DFT results

r2SCAN+rVV10 run on K2TlUSe4 in P2/m finished: total magnetic moment per formula unit = 0.00 μB
r2SCAN+rVV10 run on ThBC in C2/m finished: total magnetic moment per formula unit = 0.00 μB